Computed values

crystal & symmetry & functional & remark & total spin moment per formula unit [μB] \\
\hline
AsTe16Se7O56 & Cm, No. 8 & HSE06+D3 & - & 0.00 \\
Be2CrO3 (beryllium chromium oxide) & P42/mmc, No. 131 & r2SCAN+U & - & 0.00 \\
Ca2Ir2Si (calcium iridium silicide) & C2/c, No. 15 & r2SCAN & - & 0.00 \\
Ba2OsO6 (barium osmium oxide) & Fm-3m, No. 225 & r2SCAN & - & 0.00 \\
ThP2Se6 & P42/m, No. 84 & r2SCAN+D4 & - & 0.00 \\
YZr4O9 (yttrium zirconium oxide) & P1, No. 1 & r2SCAN & the magnetic order is undecided & 1.00 \\
ScTi2AlO6 & R3 & PBEsol & another spin order may be lower & 2.00 \\
ScRh2CoB & P4/mmm & LDA & - & 0.75 \\
intermetallic Fe3CoNi3 & Imm2, No. 44 & LDA & another spin order may be lower & 10.66 \\
uranium beryllide (UBe13) & Fm-3c, No. 226 & r2SCAN & - & 0.00 \\
intermetallic FeCoPd & I4mm, No. 107 & PBEsol & another spin order may be lower & 4.81 \\
Ce2N2BrCl & P4mm, No. 99 & r2SCAN & - & 0.00 \\
InAsTe3 & P21/m & vdW-DF-cx & - & 0.00 \\
LiPtRhO4 (lithium platinum rhodium oxide) & P2/m, No. 10 & r2SCAN & - & 0.00 \\
Pd5Bi2Te2 (palladium bismuth telluride) & P-6m2, No. 187 & r2SCAN+rVV10 & - & 0.00 \\
VO2(ClO2) & C2 & r2SCAN & - & 0.00 \\
intermetallic Ta3Cr & Pm-3n, No. 223 & rMS-RPBEl & other calculations of this phase find no net moment & 1.77 \\
SmAlSF4 & C2/m & r2SCAN+rVV10 & 4f moments left out & 0.00 \\
ZrFe2Si2 & I4/mmm & r2SCAN & - & 0.00 \\
BaV3S6I2 & P321, No. 150 & r2SCAN & the magnetic order is undecided & 3.0 \\
diarsenic tritelluride (As2Te3) & P-3m1, No. 164 & rev-vdW-DF2 & - & 0.00 \\
intermetallic CoNi3Mn2 & P3m1, No. 156 & LAK & another spin order may be lower & 10.92 \\
Ni3Pt2Mn & P4/mmm & PBEsol & another spin order may be lower & 5.76 \\
intermetallic Y4Pt3 & R-3, No. 148 & r2SCAN & - & 0.00 \\